Computed values

ordered GeTe0.8S0.2 [Imm2] / r2SCAN+rVV10 / hole mass (along a): 0.097 m_e / hole mass (along c): 0.14 m_e / hole mass (along b): 0.56 m_e